First-principles data

Task: estimate the PBE result for CuLi2PSi in R3m.
Answer: volumetric mass density 3.03 g/cc, signed distance to the hull of all other phases (positive above) 148 meV per atom, E_coh per atom 3.28 eV per atom and DOS at E_F 0.26 per eV per atom